Simulation summary

DFT-HSE06 gives a Se atom occupying a P lattice site in triclinic CuP10 (space group P-1) (Wyckoff position 2i (0.25, 0.91, 0.55)) a (+1/0) donor level above the valence band of 1.40 eV, a (+1/0) donor level below the conduction band of 0.28 eV, a (0/-1) acceptor level above the valence band of 1.55 eV and a (0/-1) acceptor level below the conduction band of 0.12 eV.
r2SCAN with HSE06 band edges predicts that a Cl atom occupying an O lattice site in H-type lanthanum pyrosilicate (Wyckoff position 2i (0.06, 0.98, 0.15)) has a (+1/-1) transition level above the valence band of 4.69 eV and a (+1/-1) transition level below the conduction band of 2.15 eV.
DD-RSH-CAM predicts that an As-site vacancy in monoclinic Zn2Sr2As3 (space group C2/m) (Wyckoff position 4i (0.43, 0, 0.38)) has a (+1/0) donor level above the valence band of 0.54 eV, a (+1/0) donor level below the conduction band of 0.14 eV, a (0/-1) acceptor level above the valence band of 0.62 eV and a (0/-1) acceptor level below the conduction band of 0.06 eV.
DD-RSH-CAM gives an Al atom occupying a Mg lattice site in monoclinic MgCu2SiSe3S (space group Cm) a (+1/0) donor level above the valence band of 2.48 eV, a (+1/0) donor level below the conduction band of 0.38 eV, a (0/-1) acceptor level above the valence band of 2.84 eV and a (0/-1) acceptor level below the conduction band of 0.01 eV.
DD-RSH-CAM gives an O-site vacancy in tetragonal ordered Ba0.25Sr0.75TiO3 (space group I4mm) (Wyckoff 8c, x = 0.25, y = 0.25, z = 0.51) (remark: further charges may be stable; By its imaginary polar vibration the perfect crystal would distort at 0 K, and these numbers are for the undistorted form) a (+2/+1) double donor level above the valence band of 3.79 eV.
DFT-r2SCAN gives C on O's site next to F on O's site in bixbyite In2O3 (space group Ia-3) (remark: C_O–F_O(+7) may not be converged; the host may rearrange around C_O–F_O(+5); C_O–F_O(+5) may not be converged) a (+7/+5) transition level above the valence band of 0.12 eV.
r2SCAN with HSE06 band edges predicts that Ti vacancy in PbTi3O7 (space group P21/m) (site 2e at 0.25 0.25 0.66) (remark: further charges may be stable) has a (+2/0) transition level above the valence band of 0.41 eV, a (+2/0) transition level below the conduction band of 2.91 eV, a (0/-2) transition level above the valence band of 0.55 eV, a (0/-2) transition level below the conduction band of 2.77 eV, a (-2/-4) transition level above the valence band of 0.86 eV and a (-2/-4) transition level below the conduction band of 2.45 eV.
DFT-HSE06 predicts that a Mg atom occupying an Y lattice site in monoclinic ScYSe3 (space group C2/m) (remark: further charges may be stable) has a (0/-1) acceptor level above the valence band of 0.01 eV and a (0/-1) acceptor level below the conduction band of 1.43 eV.